Calculated properties

At the DFT-r2SCAN level, Hf4CuP in P4/mcc shows a real dielectric function ε1(633 nm) of -1.4 and an optical dielectric constant (imaginary part, 633 nm) of 19.

According to DFT-r2SCAN, ZrPtAl in #62 has a real dielectric function ε1(633 nm) of -0.33 and an optical dielectric constant (imaginary part, 633 nm) of 17.

At the DFT-r2SCAN level, HfZn5 in Cmmm shows a real dielectric function ε1(633 nm) of -4.2 and an optical dielectric constant (imaginary part, 633 nm) of 21.

According to DFT-r2SCAN, YPt4Ga in Cmcm has a real dielectric function ε1(633 nm) of -3.0 and an optical dielectric constant (imaginary part, 633 nm) of 28.

At the DFT-r2SCAN level, ScPd4Cu in #12 shows a real dielectric function ε1(633 nm) of 0.81 and an optical dielectric constant (imaginary part, 633 nm) of 26.

At the DFT-r2SCAN level, Cu3GeSeS3 in #8 shows a real dielectric function ε1(633 nm) of 7.0 and an optical dielectric constant (imaginary part, 633 nm) of 3.1.

According to DFT-r2SCAN, Co2ZrGe in #225 has a real dielectric function ε1(633 nm) of 28 and an optical dielectric constant (imaginary part, 633 nm) of 12.

At the DFT-r2SCAN level, TiRhAuZn in #99 shows a real dielectric function ε1(633 nm) of -3.4 and an optical dielectric constant (imaginary part, 633 nm) of 17.

According to DFT-r2SCAN, Ca2PdAuAs2 in P-6m2 has a real dielectric function ε1(633 nm) of 6.8 and an optical dielectric constant (imaginary part, 633 nm) of 10.

At the DFT-r2SCAN level, YCuAs2 in I4/mmm shows a real dielectric function ε1(633 nm) of 3.1 and an optical dielectric constant (imaginary part, 633 nm) of 13.

At the DFT-r2SCAN level, Mg2TaAlB8 in #191 shows a real dielectric function ε1(633 nm) of -1.4 and an optical dielectric constant (imaginary part, 633 nm) of 13.

At the DFT-r2SCAN level, Y3MoB7 in Cmcm shows a real dielectric function ε1(633 nm) of 9.1 and an optical dielectric constant (imaginary part, 633 nm) of 14.